Crystal	Symmetry	Method	Result
hexagonal SrNi3Au2	P6/mmm	r2SCAN	local magnetic moment on Ni 0.58 μB; local magnetic moment on Au 0.03 μB
tetragonal Pt2RhIn	P4/mmm	r2SCAN	calculated band gap with SOC 0.00 eV
trigonal Cs3CaPb2Cl9	P-3m1	r2SCAN+rVV10	principal EFG component V_zz at the Ca site 0.041 ×10²¹ V/m²; asymmetry parameter of the electric field gradient at Ca 0.00; size of the Ca NMR quadrupolar coupling C_Q 0.040 MHz; highest NQR transition frequency for Ca 0.009 MHz; principal EFG component V_zz at the Pb site -0.24 ×10²¹ V/m²; asymmetry parameter of the electric field gradient at Pb 0.00
TiO2(N2O4)	P-1	r2SCAN+U+rVV10	ΔH_f -1.2 eV atom⁻¹
rhombohedral CuAlTe2	R3m	HSE06	lowest zone-center optical phonon frequency (negative if imaginary) 42.76 cm^-1
orthorhombic Mg2Cu3	Cmce	r2SCAN	principal EFG component V_zz at the Mg site -1.28 ×10²¹ V/m²; asymmetry parameter of the electric field gradient at Mg 0.01; size of the Mg NMR quadrupolar coupling C_Q 6.18 MHz; highest NQR transition frequency for Mg 1.85 MHz
hexagonal YMgAg	P-62m	r2SCAN	superconducting gap parameter Δ 0.040 meV; London penetration length 61 nm; coherence length ξ 1500 nm; renormalized Sommerfeld coefficient γ_0(1 + λ_ep) 8.1 mJ/(K² mol of formula units); spin-summed density of states at the Fermi energy 0.81 per eV per atom; plasma energy ħω_p 3.8 eV
cubic ScHfRu2	Fm-3m	r2SCAN	reflectivity at 450 nm 43 %; reflectivity at 550 nm 47 %; reflectivity at 633 nm 49 %; reflectivity at 650 nm 49 %